## AgGaZn$_5$ (space group P4/mmm)
r²SCAN results
volume of the unit cell: 113.1 Å³
number of formula units Z: 1

## As$_4$GeK$_3$RbSn (space group P1)
r²SCAN results
cell volume V: 332.1 Å³
number of formula units Z: 1